Computed values

formula, space group, case, theory, remark, result
Cu3AsTe4, Fmm2, -, mBEEF, -, density of states within about 0.4 eV of the Fermi level 0.386 states/eV per atom
barium magnesium silver germanide (BaMgAgGe2), I-4m2, "silicon-on-germanium substitution (SiGe), 1/10 substitution", GGA-PBEsol, -, density of states within about 0.4 eV of the Fermi level 0.282 states/eV per atom
Ca2CrO4, I4/mmm, no spin, r²SCAN, -, density of states within about 0.4 eV of the Fermi level 0.460 states/eV per atom
IrCuAl2 intermetallic, Fm-3m, -, GGA-PBEsol, -, density of states within about 0.4 eV of the Fermi level 0.374 states/eV per atom
ScCoBC, Pm, "Pm ordering, 100% unlike pairs", HSE, -, density of states within about 0.4 eV of the Fermi level 0.376 states/eV per atom
SrAg4 intermetallic, I4/mmm, -, optB86b-vdW, -, density of states within about 0.4 eV of the Fermi level 0.354 states/eV per atom
Au2InSn, P-3m1, 2 + 2 superlattice, GGA-PBEsol, -, density of states within about 0.4 eV of the Fermi level 0.344 states/eV per atom
Zr8Ru3Zn intermetallic, P4/mmm, -, optB86b-vdW, -, density of states within about 0.4 eV of the Fermi level 0.851 states/eV per atom
NbRu2Al, Fm-3m, -, TM, -, density of states within about 0.4 eV of the Fermi level 0.105 states/eV per atom
NbFeCo4 intermetallic, F-43m, -, HSE, -, density of states within about 0.4 eV of the Fermi level 0.396 states/eV per atom; spin polarisation near the Fermi level -8.66 %; largest spin moment on one atom 3.270 μB
tantalum sulfide (TaS2), R-3m, -, r2SCAN+D3(BJ), -, density of states within about 0.4 eV of the Fermi level 0.458 states/eV per atom
NbTa3C2, C2/m, -1.5% biaxial strain in the (001) plane, r²SCAN, -, "density of states within about 0.4 eV of the Fermi level 0.275 states/eV per atom; energy relative to the unstrained cell 10.25 meV/atom; mean in-plane stress, positive in tension -8.004 GPa"
RuCo3NiAg3 intermetallic, P1, "P1 ordering, 53% unlike pairs", GGA-PBEsol, -, density of states within about 0.4 eV of the Fermi level 1.076 states/eV per atom; spin polarisation near the Fermi level -51.85 %; largest spin moment on one atom 1.809 μB; energy relative to the P1 order with 40% unlike pairs 10.53 meV/atom
SrAg3Ga2 intermetallic, P6/mmm, -, HSE, -, density of states within about 0.4 eV of the Fermi level 0.389 states/eV per atom
MoIr3, P63/mmc, "Pb substituting for Mo, 1 in 6", optB88-vdW, -, density of states within about 0.4 eV of the Fermi level 0.581 states/eV per atom
W6CoPtNi4 intermetallic, Amm2, "-4.5% biaxial strain parallel to (100), zero out-of-plane strain", vdW-DF-cx, -, density of states within about 0.4 eV of the Fermi level 0.744 states/eV per atom
Co4Al2InGe, Pmmm, -, HSE, -, density of states within about 0.4 eV of the Fermi level 0.327 states/eV per atom; spin polarisation near the Fermi level -18.38 %; largest spin moment on one atom 1.355 μB
Ta5Mo3 intermetallic, Pmm2, -, HSE, -, density of states within about 0.4 eV of the Fermi level 0.730 states/eV per atom
palladium phosphide (PdP3), Im-3, "boron-on-phosphorus substitution (BP), 1/24 substitution", HSE, -, density of states within about 0.4 eV of the Fermi level 0.315 states/eV per atom
mercury strontium bismuth arsenide (Hg4SrBiAs), R3m, superlattice with 1/1 periodicity, r²SCAN, -, density of states within about 0.4 eV of the Fermi level 0.328 states/eV per atom
YZrZn intermetallic, Cmcm, "scandium-on-zirconium substitution (ScZr), 1/12 substitution", HSE, -, density of states within about 0.4 eV of the Fermi level 0.655 states/eV per atom
Zr2VAl3 intermetallic, R-3m, -, DFT-LDA, -, density of states within about 0.4 eV of the Fermi level 0.911 states/eV per atom
TiCo2Al2 intermetallic, I4/mmm, "niobium-on-titanium substitution (NbTi), 1/5 substitution", HSE, doubtful: it relaxed to a cell whose proportions differ from the given one's by over 8%, density of states within about 0.4 eV of the Fermi level 0.394 states/eV per atom; spin polarisation near the Fermi level -13.77 %; net spin moment of the cell 16.62 μB; largest spin moment on one atom 1.842 μB
Te3As4, R-3m, -, r2SCAN+D3(BJ), doubtful, density of states within about 0.4 eV of the Fermi level 0.220 states/eV per atom
Ti2Al5Ag intermetallic, Amm2, -, r²SCAN, -, density of states within about 0.4 eV of the Fermi level 0.459 states/eV per atom; spin polarisation near the Fermi level 2.11 %; highest zone-centre vibration of the computed cell 362.9 cm⁻¹; largest spin moment on one atom 0.352 μB; energy of mixing from TiAg3 and TiAl3 in the P63/mmc structure -36.43 meV/atom
Rb2NaMgF6, Fm-3m, "Sc substituting for Mg, 1 in 4", GGA-PBEsol, -, density of states within about 0.4 eV of the Fermi level 1.287 states/eV per atom
vanadium oxide (V8O15), P-1, -, GGA-PBEsol, -, density of states within about 0.4 eV of the Fermi level 0.539 states/eV per atom; spin polarisation near the Fermi level 72.47 %; largest spin moment on one atom 1.092 μB
Ba2PtCu intermetallic, R3m, -, SCAN+rVV10, -, density of states within about 0.4 eV of the Fermi level 0.689 states/eV per atom
SrAg2GaSn intermetallic, I4mm, "neutral missing strontium atom (VSr), periodic cell with 25 atoms", GGA-PBEsol, -, density of states within about 0.4 eV of the Fermi level 0.455 states/eV per atom
ruthenium indium oxide (RuInO4), P21/c, -, r²SCAN, -, density of states within about 0.4 eV of the Fermi level 0.216 states/eV per atom; spin polarisation near the Fermi level 49.87 %; largest spin moment on one atom 1.944 μB
Ca4NiPt3Ga2 intermetallic, Cm, -, HSE, -, density of states within about 0.4 eV of the Fermi level 0.361 states/eV per atom; energy of mixing from Ca2Ni2Ga and Ca2Pt2Ga in the Immm structure -6.099 meV/atom
HfZrTa4Mo2C6, Pm, (010) plane strained biaxially by -0.75%, r²SCAN, -, "density of states within about 0.4 eV of the Fermi level 0.258 states/eV per atom; energy relative to the unstrained cell 2.516 meV/atom; mean in-plane stress, positive in tension -4.349 GPa"